DFT results

* AsSbZn (Pna2₁): r2SCAN+D4 with independent particles and r2SCAN+D4's gap, at long wavelengths static birefringence Δn (IPA) 0.018, long-wavelength refractive index (IPA) 3.48
* LiTcO2F4 (P-421m): r2SCAN+rVV10 with independent particles and HSE06's gap, at long wavelengths static birefringence Δn (IPA) 0.029, long-wavelength refractive index (IPA) 1.92
* Cl₅CsSn₂ (I4/mcm): r2SCAN+rVV10 with independent particles and HSE06's gap, at long wavelengths static birefringence Δn (IPA) 0.065, long-wavelength refractive index (IPA) 2.01
* BiBrS (P3m1): r2SCAN+rVV10 with independent particles and r2SCAN+rVV10's gap, at long wavelengths static birefringence Δn (IPA) 0.243, long-wavelength refractive index (IPA) 2.86
* Br₄NaSb (Pnna): r2SCAN+rVV10 with independent particles and HSE06's gap, at long wavelengths static birefringence Δn (IPA) 0.078, long-wavelength refractive index (IPA) 2.17
* monoclinic Ag₂Mo₂O₇: r2SCAN with independent particles and HSE06's gap, at long wavelengths static birefringence Δn (IPA) 0.030, long-wavelength refractive index (IPA) 2.35
* In₂Sn₁₇ (C2): r2SCAN+rVV10 with independent particles and HSE06's gap, at long wavelengths static birefringence Δn (IPA) 0.467, long-wavelength refractive index (IPA) 4.33